Simulation summary

## TcPd₅ in No. 12
r²SCAN results
volume of the unit cell (Z = 2): 178.4 Å³

## Ca₃TbAu₂As₄ in No. 166
r²SCAN results
volume of the unit cell (hexagonal axes): 713.7 Å³
number of atoms in the cell: 30
volume per atom: 23.79 Å³

## SrMgCu2 in P4/mmm
PET-OMat-S (machine-learned potential) results
volume of the unit cell (Z = 1): 83.82 Å³

## KH4BO4 in I-4
r2SCAN+rVV10 results
volume of the unit cell: 198.8 Å³
number of formula units Z: 2

## TaWSi in No. 62
r²SCAN results
volume of the unit cell: 184.7 Å³
number of formula units Z: 4
volume per atom: 15.39 Å³

## WVSe₂Te₂ in No. 156
rev-vdW-DF2 results
volume of the unit cell: 136.8 Å³
number of atoms in the cell: 6

## ScGeIO₆ in No. 149
GGA-PBEsol results
volume of the unit cell: 116.4 Å³
number of formula units Z: 1

## hcp Ni in P63/mmc
r²SCAN results
volume of the unit cell (2 atoms): 21.07 Å³
volume per atom: 10.54 Å³

## La2Sn2O5 in Cmme
r2SCAN+rVV10 results
volume of the unit cell: 726.1 Å³
number of formula units Z: 4

## SrAlGeH in P3m1
r²SCAN results
volume of the unit cell: 77.68 Å³
number of formula units Z: 1
volume per atom: 19.42 Å³

## ZrGe₃O₈ in No. 65
MACE-MPA-0 (machine-learned potential) results
volume of the unit cell: 254.3 Å³
number of atoms in the cell: 24
volume per atom: 10.60 Å³

## TiCo₅ in No. 65
GGA-PBEsol results
volume of the unit cell (12 atoms): 131.2 Å³